Simulation summary

crystal & symmetry & system & observed & method & remark & result \\
\hline
zirconium iron platinum silicide (Zr$_2$FePt$_3$Si$_4$) & P$\bar{4}$m2, #115 & - & - & r2SCAN & - & plasma frequency 2.45 eV; rms Fermi velocity 4.19 ×10⁵ m/s; resistivity times mean free path 35.6 ×10⁻¹⁶ Ω m²; lowest plasma frequency 1.85 eV; highest plasma frequency 2.71 eV; resistivity times mean free path along best axis 29.0 ×10⁻¹⁶ Ω m² \\
mercury lead chloride (HgPbCl$_6$) & R$\bar{3}$, #148 & - & - & RS-DDH & - & calculated band gap 1.9 eV \\
TlBBr$_3$ & P2$_1$/c, #14 & - & - & r²SCAN+rVV10 & - & energy above hull 20 meV/atom; cohesive energy 3.32 eV/atom; density 5.59 g/cm³; formation energy with spin-orbit coupling -0.662 eV/atom \\
Cs$_8$Zn$_3$BeTi$_4$O$_{16}$ & P1, #1 & - & - & r2SCAN & - & bulk modulus 57 GPa \\
yttrium vanadium selenide (YVSe$_4$) & P$\bar{1}$, #2 & evaluated at temperature T = 300 K & - & r²SCAN+rVV10 & - & median speed (heat carriers along the worst direction) 1.0 km/s; median lifetime (heat carriers along the worst direction) 30 ps \\
BeCN2 & I-42d & - & - & r²SCANh & without LO-TO splitting & highest zone-center phonon frequency 2184 cm-1 \\
La-Rh-Ir compound La$_2$RhIr & Amm2, #38 & - & - & r2SCAN & - & volume 24 Å³/atom \\
EuCmO$_4$ & R$\bar{3}$m, #166 & - & - & r2SCAN & - & formation energy with spin-orbit coupling -2.867 eV/atom; states at Fermi level with spin-orbit coupling 0.61 per eV per atom \\
RbMnBr$_2$F & P4/mmm, #123 & - & - & r²SCAN+U+rVV10 & - & mean electron effective mass 0.38 m_e \\
Mo-Ga-Al compound MoGaAl & P$\bar{1}$, #2 & - & - & r2SCAN & - & nearest neighbours (Ga–Ga) 2.57 Å; nearest neighbours (Mo–Mo) 2.63 Å; nearest neighbours (Mo–Al) 2.65 Å \\
Co2NiGa & Cmcm & - & - & r2SCAN & - & volume 11 Å³/atom \\
cubic gallium nitride (111)B/silicon carbide (111)A [F$\bar{4}$3m], coincidence cell 4 & - & - & the interface of SiC with GaN: valence band offset 1.02 eV (in size, on 6H-SiC, type-II) & r²SCAN+rVV10 with HSE06 band edges & not checked against measurements & valence offset (film less substrate) -1.27 eV \\
face-centered cubic palladium(111)/orthorhombic Ba$_2$ZnSb$_2$(010) stack & - & - & - & r²SCAN+rVV10 & this method failed a lab check: work of separation & work of separation 2.05 J/m² \\
Dy$_2$Pd$_2$O$_7$ pyrochlore & - & - & - & HSE06 & 4f levels left out & calculated band gap 2.6 eV \\
MnGeCl$_4$ & C2/m, #12 & - & - & r²SCAN+rVV10 & doubtful & hole mass (harmonic mean over directions) 1.470 m_e \\
KCuF3 & Pm-3m & neutral F vacancy, 40-atom cell & - & r2SCAN & - & density of states within about 0.4 eV of the Fermi level 0.330 states/eV per atom \\
Al2Bi2Se5 & P-3m1 & - & - & PET-OMat-S (machine-learned potential) & doubtful: it includes the strain energy of another functional's geometry & formation energy -0.4 eV/atom \\
potassium scandium uranium oxide (K$_2$ScU$_3$O$_{11}$) & C2/c, #15 & - & - & r²SCAN+U & - & mean Bader basin volume (K) 19.1 Å³; mean Bader basin volume (Sc) 8.7 Å³; mean Bader basin volume (U) 14.3 Å³; mean Bader basin volume (O) 14.5 Å³ \\
zirconium titanium gallium silicide (Zr$_3$Ti$_3$Ga$_2$Si) & P$\bar{6}$2m, #189 & - & - & r2SCAN & - & states at the Fermi level per eV per atom of its element (Zr 4d) 0.98; states at the Fermi level per eV per atom of its element (Ti 3d) 1.21; states at the Fermi level per eV per atom of its element (Ga 4s) 0.014; states at the Fermi level per eV per atom of its element (Ga 4p) 0.20; states at the Fermi level per eV per atom of its element (Si 3p) 0.081 \\
Fe-Cu-Zn compound FeCuZn$_2$ & R$\bar{3}$m, #166 & - & - & r2SCAN & - & states at the Fermi level per eV per atom of its element (Fe 3d) 0.78; states at the Fermi level per eV per atom of its element (Cu 3d) 0.071; states at the Fermi level per eV per atom of its element (Zn 3d) 0.009 \\
Cu-Al compound Cu$_3$Al & P6$_3$/mmc, #194 & - & - & r2SCAN & - & electron phonon coupling lambda 0.27; three lowest branches share of lambda 28 %; superconducting temperature 0.00 K; superconducting temperature anisotropic 0.00 K; Sommerfeld coefficient with phonon enhancement 3.7 mJ/(K² mol of formula units); states of both spins at Fermi level 0.31 per eV per atom \\
indium gallium arsenide (InGa$_5$As$_6$) & P3m1, #156 & - & - & r2SCAN & - & formation energy -0.4 eV/atom \\
Mn-Co compound MnCo$_2$ & P$\bar{3}$m1, #164 & - & - & r2SCAN & - & mean phonon frequency (Mn) 230 cm-1; mean phonon frequency (Co) 204 cm-1 \\
C$_{16}$H$_{12}$Se$_2$ & P2$_1$, #4 & - & - & r²SCAN+D3(BJ) & doubtful & hole mass (harmonic mean over directions) 3.684 m_e \\
palladium gold antimonide (Pd$_4$AuSb) & C2/m, #12 & - & - & r2SCAN & - & formation energy -0.3 eV/atom \\
Cr3N2 & I4/mmm & - & - & r2SCAN & - & states at the Fermi level per eV per atom of its element (Cr 3d) 0.14; states at the Fermi level per eV per atom of its element (N 2p) 0.028 \\
Y-Sc-Ag compound Y$_4$ScAg$_3$ & Pmmm, #47 & - & - & r2SCAN & - & mean Bader basin volume (Y) 19.0 Å³; mean Bader basin volume (Sc) 23.4 Å³; mean Bader basin volume (Ag) 33.3 Å³ \\
scandium zirconium nitride (ScZrN$_2$) & P6$_3$/mmc, #194 & - & - & r2SCAN & - & formation energy -2.0 eV/atom \\
Sc-Sn compound ScSn & I4$_1$/amd, #141 & - & - & r2SCAN & - & unscreened plasma energy of free electrons 3.11 eV; least unscreened plasma energy over polarisations 2.77 eV; lowest plasmon 14.69 eV; sunlight absorbed by an opaque piece 46 %; daylight through a 10 nm film 18 %; width of hyperbolic range 0.00 eV \\
Mg$_3$STe$_2$ & Imm2, #44 & - & - & r2SCAN & - & formation energy -1.2 eV/atom \\
Zr-Ir-Ga compound ZrIr$_2$Ga & I4/mmm, #139 & in the TiIr$_2$Ga lattice & - & vdW-DF & - & density of states within about 0.2 eV of the Fermi level 0.222 states/eV per atom; mean Fermi velocity 8.653 10⁵ m/s \\
zirconium niobium boride (ZrNbB$_2$) & Amm2, #38 & neutral Va$_{\mathrm{Zr}}$ center, 28-site supercell, all Δμ = 0 relative to the elemental phases & - & r2SCAN & - & formation energy 5.3 eV \\